First-principles data

Within PBEsol+DMFT at 600 K with a fixed double counting, Sc3PtGe3 (space group C2/m) is found to have a magnetic ions' share of the states at the poorer edge of the gap by DMFT, taken as 0 if there is no gap or a wide band sets it of 0.00 %.

Within r²SCAN+DMFT at 600 K with a fixed double counting, CrMn2GeC (space group Cmcm) (double counting: fixed, bands: r2scan, kelvin: 600) is found to have a magnetic ions' share of the states at the poorer edge of the gap by DMFT, taken as 0 if there is no gap or a wide band sets it of 0.00 %.

Within r²SCAN+DMFT at 600 K with a fixed double counting, Mo12Mn12C5 (space group F-43m, no. 216) (double counting: fixed, bands: r2scan, kelvin: 600) is found to have a magnetic ions' share of the states at the poorer edge of the gap by DMFT, taken as 0 if there is no gap or a wide band sets it of 0.00 %.

ZrNi4As2 (space group P42/mnm, no. 136) (double counting: fixed, bands: r2scan, kelvin: 600) was studied in r²SCAN+DMFT at 600 K with a fixed double counting, where its magnetic ions' share of the states at the poorer edge of the gap by DMFT, taken as 0 if there is no gap or a wide band sets it equals 0.00 %.

Sr4Nb3O10 (space group I4/mmm) was studied in PBEsol+DMFT at 600 K, where its magnetic ions' share of the states at the poorer edge of the gap by DMFT, taken as 0 if there is no gap or a wide band sets it equals 0.00 %.

SrCu3Sn4O12 (space group Im-3) was studied in r²SCAN+DMFT at 600 K, where its magnetic ions' share of the states at the poorer edge of the gap by DMFT, taken as 0 if there is no gap or a wide band sets it equals 0.00 %.

Within PBEsol+DMFT at 600 K, V2B2O5 (space group P-1, no. 2) (double counting: following, bands: pbesol, kelvin: 600) is found to have a magnetic ions' share of the states at the poorer edge of the gap by DMFT, taken as 0 if there is no gap or a wide band sets it of 60 %.

Within r²SCAN+DMFT at 600 K, KBa7Ni8O24 (space group P-6m2, no. 187) (double counting: following, bands: r2scan, kelvin: 600) is found to have a magnetic ions' share of the states at the poorer edge of the gap by DMFT, taken as 0 if there is no gap or a wide band sets it of 0.00 %.

Ca4Y2Mn3Al9 (space group P-3m1) (double counting: fixed, bands: pbesol, kelvin: 600) was studied in PBEsol+DMFT at 600 K with a fixed double counting, where its magnetic ions' share of the states at the poorer edge of the gap by DMFT, taken as 0 if there is no gap or a wide band sets it equals 0.00 % and its mean lasting moment of the Mn atoms by DMFT equals 3.55 μB.

Within PBEsol+DMFT at 600 K with a fixed double counting, ScMnPt6 (space group P4/mmm, no. 123) (double counting: fixed, bands: pbesol, kelvin: 600) is found to have a magnetic ions' share of the states at the poorer edge of the gap by DMFT, taken as 0 if there is no gap or a wide band sets it of 0.00 %.